Q: What does DFT (r2SCAN) give for a (121) slab of In4Mg4Sr3 [Immm] (Mg termination above In)?
A: The isotropic part of the surface stress tensor (positive for tension) is 0.2 N/m.

Q: What does r2SCAN+rVV10 give for a (40-1) slab of SnY2Te4 [C2/m] (half a layer of Sn termination above Te)?
A: The isotropic part of the surface stress tensor (positive for tension) is 0.3 N/m.

Q: What does DFT (r2SCAN) give for a (110) slab of TiAlN2 [P4/mmm] (TiAlN2 termination above TiAlN2)?
A: The isotropic part of the surface stress tensor (positive for tension) is 4.6 N/m.

Task: estimate the DFT (r2SCAN) result for a (001) slab of monoclinic 6H-perovskite Ir2CaBa3O9 (half a layer of BaO3 termination above Ir, BaO3, Ca, BaO3, Ir, BaO3 and Ir).
Answer: isotropic part of the surface stress tensor (positive for tension) -0.9 N/m